Computed values

r²SCAN run on Ti3Ir2Sn3 (P-62m) finished: conventional cell volume = 142.7 Å³, number of atoms in the cell = 8
EAM (force field) run on CoAgCu (P3m1) finished: conventional cell volume = 41.08 Å³, number of atoms in the cell = 3
LDA run on Al4N3P (Pm) finished: conventional cell volume (Z = 1) = 97.28 Å³
HSEsol run on ilmenite-type CoTiO3 finished: unit cell volume (hexagonal axes) = 299.4 Å³, number of formula units Z = 6
GGA-PBE run on rutile RuO2 finished: unit cell volume (Z = 2) = 64.28 Å³, volume per atom = 10.71 Å³
r²SCAN run on Tl4MoO5 (R3c) finished: conventional cell volume (hexagonal axes, Z = 6) = 1583 Å³
PET-MAD-S 1.6 (machine-learned potential) run on K8NaLi3As4 (Imm2) finished: unit cell volume = 971.0 Å³, number of formula units Z = 2
GGA-PBEsol run on ScSI (Pmmn) finished: volume of the unit cell = 176.1 Å³, number of formula units Z = 2